With PBEsol, we obtain for orthorhombic O3SiZn (Amm2, no. 38) a cell volume V (10 atoms) of 130.6 Å³.